Simulation summary

A nitrogen dopant on a tellurium site (N_Te) in MoTe₂ (#187) (Wyckoff site 2h, x = 1/3, y = 2/3, z = 0.08) was studied in r2SCAN+rVV10 with HSE06 band edges, where its donor level (0/+1) above E_v equals 0.18 eV, its donor level (0/+1) below E_c equals 1.10 eV, its acceptor level (-1/0) above E_v equals 0.73 eV and its acceptor level (-1/0) below E_c equals 0.54 eV.
A copper vacancy (V_Cu) in CuAu-ordered AlCuS₂ was studied in r2SCAN with HSE06 band edges, where its acceptor level (-1/0) above E_v equals 0.23 eV and its acceptor level (-1/0) below E_c equals 2.53 eV.
Ca vacancy in Ca3Ga2N4 (C2/c) (site 4e at 0 0.1 0.25) was studied in r2SCAN with HSE06 band edges, where its double acceptor level (-2/-1) above E_v equals 0.41 eV and its double acceptor level (-2/-1) below E_c equals 2.77 eV.
Within r2SCAN with HSE06 band edges, an iron dopant on a scandium site (Fe_Sc) in AlN₂Sc (#26) is found to have an acceptor level (-1/0) above E_v of 2.97 eV, an acceptor level (-1/0) below E_c of 1.25 eV, a double acceptor level (-2/-1) above E_v of 4.06 eV and a double acceptor level (-2/-1) below E_c of 0.17 eV.
Within r2SCAN with HSE06 band edges, Bi vacancy in Bi2Al4O9 (Pbam) is found to have a triple acceptor level (-3/-2) above E_v of 2.15 eV and a triple acceptor level (-3/-2) below E_c of 1.94 eV.
Within DD-RSH-CAM, a germanium dopant on an indium site (Ge_In) in zinc-blende AsIn is found to have a donor level (0/+1) above E_v of 0.47 eV and a donor level (0/+1) below E_c of 0.00 eV.
Within HSE06 hybrid DFT, a nitrogen dopant on an oxygen site (N_O) in B₃O₉RbZn₄ (#13) (4g site at (0.27, 0.3, 0.04)) is found to have a donor level (0/+1) above E_v of 0.25 eV, a donor level (0/+1) below E_c of 4.52 eV, an acceptor level (-1/0) above E_v of 2.20 eV and an acceptor level (-1/0) below E_c of 2.56 eV.
A thulium dopant on a magnesium site (Tm_Mg) in Ga₂MgN₄Si (#121) was studied in HSE06 hybrid DFT (remark: 4f levels left out), where its donor level (0/+1) above E_v equals 4.15 eV and its donor level (0/+1) below E_c equals 0.05 eV.
Within r2SCAN with HSE06 band edges, interstitial aluminum (Alᵢ) in normal spinel Al₂MgO₄ (remark: further charges may be stable) is found to have a donor level (0/+1) above E_v of 7.09 eV and a donor level (0/+1) below E_c of 0.09 eV.
Within HSE06 hybrid DFT, a fluorine dopant on a selenium site (F_Se) in CaGa₂Se₄ (#97) (remark: further charges may be stable) is found to have a transition level (-1/+1) above E_v of 1.75 eV and a transition level (-1/+1) below E_c of 0.87 eV.
Hydrogen in an interstitial position (Hᵢ) in Li₅O₅Ta (#12) was studied in HSE06 hybrid DFT, where its transition level (-1/+1) above E_v equals 3.30 eV and its transition level (-1/+1) below E_c equals 2.06 eV.
Cl on O's site in Au2O3 (Fdd2) (site 8a at 0 0 0.06) was studied in DD-RSH-CAM, where its donor level (0/+1) above E_v equals 2.07 eV, its donor level (0/+1) below E_c equals 1.01 eV, its acceptor level (-1/0) above E_v equals 2.36 eV and its acceptor level (-1/0) below E_c equals 0.72 eV.
Within r2SCAN+rVV10 with HSE06 band edges, a tin dopant on a bismuth site (Sn_Bi) in Bi₃LaTe₆ (#11) (crystallographic site 2e, x/a = 0.6, y/b = 0.25, z/c = 0.15) is found to have an acceptor level (-1/0) above E_v of 0.01 eV and an acceptor level (-1/0) below E_c of 1.12 eV.
The oxygen-gallium pair (O_N–Ga_Al) in wurtzite AlN (#186) was studied in HSE06 hybrid DFT, where its transition level (-1/+1) above E_v equals 4.56 eV and its transition level (-1/+1) below E_c equals 1.04 eV.
A tin dopant on an indium site (Sn_In) in Al₃InP₄ (#215) was studied in HSE06 hybrid DFT (remark: further charges may be stable), where its donor level (0/+1) above E_v equals 2.33 eV and its donor level (0/+1) below E_c equals 0.08 eV.
A ruthenium vacancy (V_Ru) in P₃Ru (#2) (atomic position 2i: 0.27, 0.07, 0.63) was studied in HSE06 hybrid DFT (remark: further charges may be stable), where its transition level (-1/+1) above E_v equals 0.72 eV, its transition level (-1/+1) below E_c equals 1.20 eV, its double acceptor level (-2/-1) above E_v equals 1.47 eV and its double acceptor level (-2/-1) below E_c equals 0.46 eV.